Calculated properties

Mg$_2$ZnO$_3$ [P$\bar{3}$m1, No. 164] (temperature: 300, mass of: Zn, mass: 24.3) was studied in Boltzmann equation in the hybrid HSE06, with Zn's mass set to 24.3, where its coherence fraction κ$_C$/κ$_L$ at room temperature (HSE06 phonon BTE, one element's mass changed) equals 3.00 %, its four-phonon scattering fraction for heat-carrying phonons at room temperature (BTE, HSE06, one element's mass changed) equals 11.0 %, its 50% heat accumulation mean free path Λ$_{50}$ at room temperature from the Boltzmann transport equation (HSE06, mass substitution on one element) equals 21.2 nm, its a-axis lattice thermal conductivity at room temperature (BTE, HSE06, atomic mass of one element modified) equals 24.69 W m⁻¹ K⁻¹, its κ$_{ph}$,b (300 K, HSE06 BTE, modified mass for one atomic species) equals 24.69 W m⁻¹ K⁻¹ and its κ$_{lat}$,c (300 K, BTE, HSE06, mass substitution on one element) equals 20.86 W m⁻¹ K⁻¹.